Calculated properties

crystal & space group & system & functional & charge-state +2 formation energy (E$_F$ at the VB maximum) [eV] & charge-state -1 formation energy (E$_F$ at the VB maximum) [eV] \\
\hline
ZnDy$_2$S$_4$ & Pnma, No. 62 & nitrogen-for-sulfur substitution, growth environment most conducive to this defect, lattice site 4c (0.41, 0.25, 0.27) & r²SCAN with HSE06 band edges & 1.73 & 2.70 \\